First-principles data

Calculations on LiHf2Ir5B2 (space group P4/mbm) with GGA-PBE yield a conventional cell volume (Z = 2) of 269.4 Å³. Calculations on CsRb2KSb2O5 (space group Cm) with r2SCAN meta-GGA yield a conventional cell volume (Z = 2) of 531.7 Å³.